Computed values

HfZr3O8 (Amm2) | SevenNet-0 (machine-learned potential) | unit-cell volume (24 atoms): 278.9 Å³
ruthenium | PET-OMAD-S (machine-learned potential) | unit-cell volume (2 atoms): 26.62 Å³
Mg2Hf3Ta2N8H2 (R-3m) | r²SCAN | unit-cell volume (hexagonal axes, 51 atoms): 534.5 Å³
Li5AuBi2 (R-3m) | r2SCAN+rVV10 | unit-cell volume (hexagonal axes): 513.8 Å³ | number of atoms in the cell: 24
alpha-zinc pyrovanadate | r2SCAN+D4 | unit-cell volume: 569.4 Å³ | number of atoms in the cell: 44
hafnium silicate (I4_1md) | GGA-PBEsol | unit-cell volume (Z = 4): 243.0 Å³
Sr5Ag (P4/mmm) | HISS | unit-cell volume (Z = 1): 291.1 Å³
NaCa5O6 (C2/m) | r²SCAN | unit-cell volume: 330.2 Å³ | number of formula units Z: 2 | volume per atom: 13.76 Å³
YAu4Li2 (I4/mmm) | GGA-PBEsol | unit-cell volume: 251.2 Å³ | number of formula units Z: 2
ErOF (R-3m) | r²SCAN | unit-cell volume (hexagonal axes): 226.8 Å³ | number of formula units Z: 6
Ni3Fe3Nb2O12 (P1) | r²SCAN | unit-cell volume: 208.8 Å³ | number of atoms in the cell: 20 | volume per atom: 10.44 Å³
Hf2TiNbN4 (I-4m2) | GGA-PBEsol | unit-cell volume: 171.5 Å³ | number of atoms in the cell: 16
TaCo (P-6m2) | LDA | unit-cell volume (Z = 1): 27.44 Å³
La3N2 (C2/m) | r2SCAN+rVV10 | unit-cell volume: 446.0 Å³ | number of formula units Z: 4
Mg3STe2 (Imm2) | AM05 | unit-cell volume: 355.5 Å³ | number of formula units Z: 2
Sn2SiS4 (Fd-3m) | r²SCAN | unit-cell volume (Z = 8): 1329 Å³
TaVP2O10 (P4mm) | vdW-DF3-opt2 | unit-cell volume: 163.3 Å³ | number of atoms in the cell: 14
ferroelectric lithium tantalate (R3c) | PET-OMAD-S (machine-learned potential) | unit-cell volume (hexagonal axes, Z = 6): 314.8 Å³
PbMgSeTe (P3m1) | GGA-PBE | unit-cell volume: 150.4 Å³ | number of atoms in the cell: 4 | volume per atom: 37.60 Å³
Li4CuInSn2 (R-3m) | PET-MAD-S 1.6 (machine-learned potential) | unit-cell volume (hexagonal axes): 415.8 Å³ | number of formula units Z: 3
NaNb6Te8 (P-3) | r2SCAN+rVV10 | unit-cell volume (Z = 1): 364.5 Å³
TiNbB2 (Amm2) | GGA-PBE | unit-cell volume (Z = 2): 88.39 Å³ | volume per atom: 11.05 Å³
ScAlO3 (R3m) | r²SCAN | unit-cell volume (hexagonal axes): 155.5 Å³ | number of formula units Z: 3
Mg3V5B12 (Pmm2) | r²SCAN | unit-cell volume: 177.0 Å³ | number of atoms in the cell: 20
Fe7Ge3S13 (Cc) | r²SCAN | unit-cell volume: 2065 Å³ | number of atoms in the cell: 92
C14H18Co2N2O14 (P-1) | r2SCAN+U+rVV10 | unit-cell volume (50 atoms): 454.0 Å³
copper monotelluride (P3m1) | r2SCAN+rVV10 | unit-cell volume: 140.0 Å³ | number of atoms in the cell: 6 | volume per atom: 23.33 Å³
LiInP (P-3m1) | HSE | unit-cell volume: 125.1 Å³ | number of atoms in the cell: 6 | volume per atom: 20.85 Å³
ordered Hf3Ta0.5Nb0.5Al2 (C2/m) | HSE | unit-cell volume: 459.7 Å³ | number of atoms in the cell: 24 | volume per atom: 19.15 Å³
MnAsO2F2 (C2/c) | PBE+U | unit-cell volume: 317.0 Å³ | number of atoms in the cell: 24 | volume per atom: 13.21 Å³
LaYSc2 (Amm2) | r²SCAN | unit-cell volume (Z = 2): 244.2 Å³ | volume per atom: 30.53 Å³
titanium aluminide (R-3m) | r²SCAN | unit-cell volume (hexagonal axes): 966.0 Å³ | number of formula units Z: 30